Simulation summary

## C2 S1 Ti5 [P2_1/c]
r2SCAN meta-GGA results
cell volume V: 419.5 Å³
number of formula units Z: 4